Simulation summary

When Np<sub>2</sub>KRbCl<sub>8</sub> [P-1] is calculated with r²SCAN+rVV10 shifted to the HSE06 gap, the static index of refraction (electronic only) is 1.73, the electronic dielectric constant is 2.99, the 589 nm refractive index is 1.75, the Δn(λ → ∞) is 0.037, the optical anisotropy Δn (589 nm) is 0.042 and the Abbe number is 38. When HgBiSbS<sub>4</sub> [C2/m] is calculated with r²SCAN+rVV10 shifted to the HSE06 gap, the static index of refraction (electronic only) is 3.16, the electronic dielectric constant is 9.99, the 589 nm refractive index is 3.68, the Δn(λ → ∞) is 0.217, the optical anisotropy Δn (589 nm) is 0.337 and the photon energy hν at the 1 per micron onset of direct absorption is 2.25 eV. When RuIn<sub>3</sub>K<sub>4</sub>O<sub>8</sub> [R-3m] is calculated with r²SCAN shifted to the HSE06 gap, the static index of refraction (electronic only) is 1.95, the electronic dielectric constant is 3.80, the 589 nm refractive index is 2.02, the Δn(λ → ∞) is 0.139, the optical anisotropy Δn (589 nm) is 0.205 and the photon energy hν at the 1 per micron onset of direct absorption is 2.26 eV. We ran r²SCAN shifted to the HSE06 gap+SOC on BiGa2AlO6 [C2/c] and found that its static index of refraction (electronic only) is 1.96, its electronic dielectric constant is 3.82, its 589 nm refractive index is 2.01, its Δn(λ → ∞) is 0.089, its optical anisotropy Δn (589 nm) is 0.096 and its Abbe number is 22. When MnLi<sub>3</sub>H<sub>7</sub> [Cm] is calculated with r²SCAN shifted to the HSE06 gap, the static index of refraction (electronic only) is 1.95, the electronic dielectric constant is 3.79, the 589 nm refractive index is 1.99, the Δn(λ → ∞) is 0.089, the optical anisotropy Δn (589 nm) is 0.094 and the Abbe number is 28. When C<sub>14</sub>H<sub>18</sub>N<sub>4</sub> [Pc] is calculated with r²SCAN+rVV10 shifted to the HSE06 gap, the static index of refraction (electronic only) is 1.81, the electronic dielectric constant is 3.28, the 589 nm refractive index is 1.88, the Δn(λ → ∞) is 0.308, the optical anisotropy Δn (589 nm) is 0.380 and the Abbe number is 14. We ran r²SCAN shifted to the HSE06 gap on KP<sub>2</sub>TeO<sub>8</sub> [P-3] and found that its static index of refraction (electronic only) is 1.82, its electronic dielectric constant is 3.30, its 589 nm refractive index is 1.91, its Δn(λ → ∞) is 0.127, its optical anisotropy Δn (589 nm) is 0.203 and its photon energy hν at the 1 per micron onset of direct absorption is 2.96 eV. We ran r²SCAN+U shifted to the HSE06 gap on InNiF<sub>6</sub> [P-1] and found that its static index of refraction (electronic only) is 1.64, its electronic dielectric constant is 2.70, its 589 nm refractive index is 1.69, its Δn(λ → ∞) is 0.155, its optical anisotropy Δn (589 nm) is 0.183 and its Abbe number is 16. We ran r²SCAN+U shifted to the HSE06 gap on MgTiV(PO4)3 [Cc] and found that its static index of refraction (electronic only) is 1.78, its electronic dielectric constant is 3.18, its 589 nm refractive index is 1.84, its Δn(λ → ∞) is 0.051, its optical anisotropy Δn (589 nm) is 0.086 and its photon energy hν at the 1 per micron onset of direct absorption is 2.71 eV. When C<sub>9</sub>H<sub>10</sub>N<sub>2</sub>S [P-1] is calculated with r²SCAN+rVV10 shifted to the HSE06 gap, the static index of refraction (electronic only) is 1.85, the electronic dielectric constant is 3.44, the 589 nm refractive index is 1.92, the Δn(λ → ∞) is 0.421, the optical anisotropy Δn (589 nm) is 0.504 and the Abbe number is 17. When Rb3Ac3PaSe8 [R-3m] is calculated with r²SCAN+rVV10 shifted to the HSE06 gap, the static index of refraction (electronic only) is 2.07, the electronic dielectric constant is 4.28, the 589 nm refractive index is 2.15, the Δn(λ → ∞) is 0.123, the optical anisotropy Δn (589 nm) is 0.147 and the photon energy hν at the 1 per micron onset of direct absorption is 4.14 eV. We ran r²SCAN shifted to the HSE06 gap on ZrCaTeO<sub>6</sub> [P312] and found that its static index of refraction (electronic only) is 1.86, its electronic dielectric constant is 3.47, its 589 nm refractive index is 1.89, its Δn(λ → ∞) is 0.118, its optical anisotropy Δn (589 nm) is 0.127 and its Abbe number is 41. When ZnMg<sub>2</sub>LaP<sub>3</sub> [P6<sub>3</sub>/mmc] is calculated with r²SCAN shifted to the HSE06 gap, the static index of refraction (electronic only) is 2.97, the electronic dielectric constant is 8.80, the 589 nm refractive index is 3.93, the Δn(λ → ∞) is 0.180, the optical anisotropy Δn (589 nm) is 0.354 and the photon energy hν at the 1 per micron onset of direct absorption is 2.03 eV. We ran r²SCAN+rVV10 shifted to the HSE06 gap on C<sub>14</sub>H<sub>9</sub>O<sub>10</sub>S<sub>2</sub>Yb [P-1] and found that its static index of refraction (electronic only) is 1.74, its electronic dielectric constant is 3.04, its 589 nm refractive index is 1.78, its Δn(λ → ∞) is 0.299, its optical anisotropy Δn (589 nm) is 0.328 and its Abbe number is 31. When NaFr<sub>3</sub>Cl<sub>4</sub> [Amm2] is calculated with r²SCAN+rVV10 shifted to the HSE06 gap, the static index of refraction (electronic only) is 1.63, the electronic dielectric constant is 2.67, the 589 nm refractive index is 1.65, the Δn(λ → ∞) is 0.005, the optical anisotropy Δn (589 nm) is 0.006 and the Abbe number is 47. We ran r²SCAN shifted to the HSE06 gap on Na<sub>2</sub>Cm<sub>2</sub>Ti<sub>3</sub>O<sub>10</sub> [I4/mmm] and found that its static index of refraction (electronic only) is 2.14, its electronic dielectric constant is 4.59, its 589 nm refractive index is 2.20, its Δn(λ → ∞) is 0.030, its optical anisotropy Δn (589 nm) is 0.026 and its Abbe number is 26.